1. Cu₃VTeS₃ (space group R3m), p-type transport: r2SCAN with spin–orbit coupling (remark: The undoped crystal's own electrons and holes change the coefficient by 10 μV/K or more up to 10¹⁸ per cm³ at 900 K, and the second set's often at heavier doping and lower temperature too. Those values hang on the gap, and on giving electrons and holes the same relaxation time. r2SCAN usually makes a gap too narrow. HSE06 gives these bands a gap of 1.56 eV) highest power factor over relaxation time (300 K) 9.0 ×10¹⁰ W/(m K² s), highest power factor over relaxation time (600 K) 27 ×10¹⁰ W/(m K² s), highest power factor over relaxation time (900 K) 44 ×10¹⁰ W/(m K² s)
2. Ti3Sn2O10 (space group Cmm2), holes: HSE06 with spin–orbit coupling highest power factor over relaxation time (300 K) 4.4 ×10¹⁰ W/(m K² s), highest power factor over relaxation time (600 K) 11 ×10¹⁰ W/(m K² s), highest power factor over relaxation time (900 K) 18 ×10¹⁰ W/(m K² s)
3. BaAgTeF (space group P4/nmm), conduction-band electrons: r2SCAN with spin–orbit coupling highest power factor over relaxation time (with a coefficient of at least 100 microvolt per K, 300 K) 2.2 ×10¹⁰ W/(m K² s), highest power factor over relaxation time (with a coefficient of at least 100 microvolt per K, 600 K) 11 ×10¹⁰ W/(m K² s)
4. TbAsO4 (space group I41/amd), holes: hybrid DFT (HSE06) highest power factor over relaxation time (300 K) 33 ×10¹⁰ W/(m K² s), highest power factor over relaxation time (600 K) 58 ×10¹⁰ W/(m K² s), highest power factor over relaxation time (900 K) 66 ×10¹⁰ W/(m K² s)
5. magnesium aluminum sulfide (Mg₂Al₂S₅) (space group P-3m1), p-type transport: r2SCAN with spin–orbit coupling highest power factor over relaxation time (300 K) 8.7 ×10¹⁰ W/(m K² s), highest power factor over relaxation time (600 K) 19 ×10¹⁰ W/(m K² s), highest power factor over relaxation time (900 K) 31 ×10¹⁰ W/(m K² s)
6. ordered Mg₀.₅Cd₀.₅S (space group P3m1), p-type transport: r2SCAN with spin–orbit coupling highest power factor over relaxation time (300 K) 12 ×10¹⁰ W/(m K² s), highest power factor over relaxation time (600 K) 30 ×10¹⁰ W/(m K² s), highest power factor over relaxation time (900 K) 49 ×10¹⁰ W/(m K² s)
7. Ag₂HgSnSeS₃ (space group Cm), conduction-band electrons: HSE06 with spin–orbit coupling highest power factor over relaxation time (300 K) 1.3 ×10¹⁰ W/(m K² s), highest power factor over relaxation time (600 K) 3.7 ×10¹⁰ W/(m K² s), highest power factor over relaxation time (900 K) 6.7 ×10¹⁰ W/(m K² s)
8. jeremejevite Al₆(BO₃)₅F₃, p-type transport: HSE06 with spin–orbit coupling (remark: The holes are so heavy that they may hop rather than move in bands, which the calculation assumes) highest power factor over relaxation time (300 K) 8.7 ×10¹⁰ W/(m K² s)
9. soluble anhydrite (CaSO₄) (space group P6₂22), conduction-band electrons: r2SCAN with spin–orbit coupling highest power factor over relaxation time (300 K) 3.3 ×10¹⁰ W/(m K² s), highest power factor over relaxation time (600 K) 9.0 ×10¹⁰ W/(m K² s), highest power factor over relaxation time (900 K) 16 ×10¹⁰ W/(m K² s)
10. SrGeOSe₂ (space group P2₁2₁2₁), conduction-band electrons: r2SCAN with spin–orbit coupling highest power factor over relaxation time (600 K) 11 ×10¹⁰ W/(m K² s)
11. barium bismuth oxide (BaBi₂O₅) (space group Cmcm), conduction-band electrons: r2SCAN with spin–orbit coupling (remark: The undoped crystal's own electrons and holes change the coefficient by 10 μV/K or more up to 10²⁰ per cm³ at 300 K, up to 10²⁰ at 600 K and up to 10²¹ at 900 K, and the second set's often at heavier doping and lower temperature too. Those values hang on the overlap, and on giving electrons and holes the same relaxation time. r2SCAN can close a real gap. HSE06 gives these bands no gap) highest power factor over relaxation time (300 K) 6.0 ×10¹⁰ W/(m K² s), highest power factor over relaxation time (600 K) 10 ×10¹⁰ W/(m K² s), highest power factor over relaxation time (900 K) 12 ×10¹⁰ W/(m K² s)
12. Ca₂BiO₂(AsO₄) (space group Cmc2₁), p-type transport: r2SCAN with spin–orbit coupling (remark: The holes are so heavy that they may hop rather than move in bands, which the calculation assumes) highest power factor over relaxation time (300 K) 7.7 ×10¹⁰ W/(m K² s), highest power factor over relaxation time (600 K) 10 ×10¹⁰ W/(m K² s), highest power factor over relaxation time (900 K) 10 ×10¹⁰ W/(m K² s)
13. brushite (CaHPO₄·2H₂O), conduction-band electrons: HSE06 with spin–orbit coupling highest power factor over relaxation time (300 K) 2.9 ×10¹⁰ W/(m K² s), highest power factor over relaxation time (600 K) 8.3 ×10¹⁰ W/(m K² s), highest power factor over relaxation time (900 K) 15 ×10¹⁰ W/(m K² s)
14. orthorhombic LaGaO₃ (space group Pnma), p-type transport: r2SCAN with spin–orbit coupling highest power factor over relaxation time (300 K) 45 ×10¹⁰ W/(m K² s), highest power factor over relaxation time (600 K) 59 ×10¹⁰ W/(m K² s), highest power factor over relaxation time (900 K) 61 ×10¹⁰ W/(m K² s)
15. Ca4MgF10 (space group I4/m), holes: HSE06 with spin–orbit coupling highest power factor over relaxation time (300 K) 29 ×10¹⁰ W/(m K² s), highest power factor over relaxation time (600 K) 46 ×10¹⁰ W/(m K² s), highest power factor over relaxation time (900 K) 51 ×10¹⁰ W/(m K² s)
16. PtGeSe₃ (space group C2/m), conduction-band electrons: HSE06 with spin–orbit coupling highest power factor over relaxation time (with a coefficient of at least 100 microvolt per K, 300 K) 2.6 ×10¹⁰ W/(m K² s), highest power factor over relaxation time (with a coefficient of at least 100 microvolt per K, 600 K) 7.3 ×10¹⁰ W/(m K² s)
17. CuAl₂AsSe₂ (space group I-4m2), p-type transport: HSE06 with spin–orbit coupling highest power factor over relaxation time (300 K) 11 ×10¹⁰ W/(m K² s), highest power factor over relaxation time (600 K) 34 ×10¹⁰ W/(m K² s), highest power factor over relaxation time (900 K) 58 ×10¹⁰ W/(m K² s)
18. NaAlP₂O₇ (space group P2₁/c), p-type transport: r2SCAN with spin–orbit coupling highest power factor over relaxation time (300 K) 8.1 ×10¹⁰ W/(m K² s)
19. indium hafnium fluoride (In₃HfF₇) (space group Cm), conduction-band electrons: r2SCAN with spin–orbit coupling highest power factor over relaxation time (300 K) 6.2 ×10¹⁰ W/(m K² s), highest power factor over relaxation time (600 K) 15 ×10¹⁰ W/(m K² s), highest power factor over relaxation time (900 K) 25 ×10¹⁰ W/(m K² s)
20. Mg3V2O8 (space group R-3m), holes: r2SCAN with spin–orbit coupling highest power factor over relaxation time (300 K) 24 ×10¹⁰ W/(m K² s), highest power factor over relaxation time (600 K) 36 ×10¹⁰ W/(m K² s), highest power factor over relaxation time (900 K) 41 ×10¹⁰ W/(m K² s)
21. ordered Mg₀.₁₂₅Zn₀.₈₇₅Se (space group F-43m), conduction-band electrons: r2SCAN with spin–orbit coupling highest power factor over relaxation time (300 K) 1.5 ×10¹⁰ W/(m K² s), highest power factor over relaxation time (600 K) 4.0 ×10¹⁰ W/(m K² s), highest power factor over relaxation time (900 K) 7.2 ×10¹⁰ W/(m K² s)
22. Ba(IO₃)₂ (space group C2/c), conduction-band electrons: r2SCAN with spin–orbit coupling highest power factor over relaxation time (300 K) 14 ×10¹⁰ W/(m K² s), highest power factor over relaxation time (600 K) 27 ×10¹⁰ W/(m K² s), highest power factor over relaxation time (900 K) 35 ×10¹⁰ W/(m K² s)
23. LiGaSi (space group F-43m), electrons: r2SCAN with spin–orbit coupling (remark: The undoped crystal's own electrons and holes change the coefficient by 10 μV/K or more up to 10¹⁹ per cm³ at 600 K and up to 10²⁰ at 900 K, and the second set's often at heavier doping and lower temperature too. Those values, of which some even have their sign reversed, hang on the gap, and on giving electrons and holes the same relaxation time. r2SCAN usually makes a gap too narrow. HSE06 gives these bands a gap of 0.54 eV) highest power factor over relaxation time (300 K) 13 ×10¹⁰ W/(m K² s), highest power factor over relaxation time (600 K) 47 ×10¹⁰ W/(m K² s), highest power factor over relaxation time (900 K) 110 ×10¹⁰ W/(m K² s)
24. SrMgSi (space group Pnma), electrons: r2SCAN with spin–orbit coupling (remark: The undoped crystal's own electrons and holes change the coefficient by 10 μV/K or more up to 10¹⁸ per cm³ at 300 K, up to 10¹⁹ at 600 K and up to 10²⁰ at 900 K, and the second set's often at heavier doping and lower temperature too. Those values hang on the gap, and on giving electrons and holes the same relaxation time. r2SCAN usually makes a gap too narrow. HSE06 gives these bands a gap of 0.35 eV) highest power factor over relaxation time (with a coefficient of at least 100 microvolt per K, 300 K) 5.3 ×10¹⁰ W/(m K² s), highest power factor over relaxation time (with a coefficient of at least 100 microvolt per K, 600 K) 40 ×10¹⁰ W/(m K² s)